{"compound": "Au1 In1 Ti1 Zr1", "space_group": "P4mm, #99", "method": "r²SCAN", "average imaginary part of the interband relative permittivity (800–2500 nm)": 32}
{"compound": "Bi1 Ge2 Sb1 Te5", "space_group": "R3m, #160", "method": "r2SCAN+rVV10", "formation energy per atom [eV/atom]": -0.11}
{"compound": "Bi1 Cd2 In4", "space_group": "P1̄, #2", "method": "r²SCAN", "formation energy per atom [eV/atom]": 0.04}
{"compound": "InAs0.75Sb0.25/In0.125Al0.875Sb on In0.125Al0.875Sb(110)", "method": "HSE06 + SOC", "remark": "a layer has next to no gap", "electron barrier from InAs₀.₇₅Sb₀.₂₅ into In₀.₁₂₅Al₀.₈₇₅Sb [eV]": 1.47, "hole barrier from InAs₀.₇₅Sb₀.₂₅ into In₀.₁₂₅Al₀.₈₇₅Sb [eV]": -0.00440, "calculated E_g(InAs₀.₇₅Sb₀.₂₅) [eV]": 0.0277, "calculated E_g(In₀.₁₂₅Al₀.₈₇₅Sb) [eV]": 1.49}
{"compound": "Al1 Cu1 Mg2 Se4", "space_group": "I4̄2m, #121", "method": "r²SCAN", "electronic contribution to the dielectric constant": 5.40, "ε_ion": 2.25, "index of refraction": 2.32, "birefringence": 0.065, "normal-incidence reflectivity from ε_∞": 0.159, "electronic polarizability [Å³ per formula unit]": 27.1}
{"compound": "NbMnFeGe", "space_group": "F-43m", "method": "r²SCAN", "volume per atom [Å³ per atom]": 13.7}
{"compound": "IrB", "space_group": "Cmcm", "method": "r²SCAN", "plasma energy ħω_p [eV]": 3.64, "rms electron group velocity at E_F [×10⁵ m/s]": 7.37, "ρ_0λ product [×10⁻¹⁶ Ω m²]": 29.4, "minimum plasma energy ħω_p [eV]": 2.81, "maximum plasma frequency [eV]": 4.25, "product of resistivity and electron mean free path along the most favourable axis [×10⁻¹⁶ Ω m²]": 22.0}
{"compound": "Eu1 Ge2 Ir2", "space_group": "I4/mmm, #139", "system": "lattice parameters set to CaIr₂Ge₂ values", "method": "MACE-MPA-0 (machine-learned potential)", "minimum optical phonon frequency ω_min at the Γ point (imaginary modes negative) [cm-1]": 79.39}